Simulation summary

Formula	Symmetry	Method	Band gap pressure coefficient [meV/GPa]	Calculated volume deformation potential of the band gap aV [eV]	Calculated logarithmic volume derivative of the minimum direct bandgap [eV]	Bulk modulus [GPa]
SrSeO4	I4_1/amd	DFT (r2SCAN)	53.2	-3.41	-3.41	64.0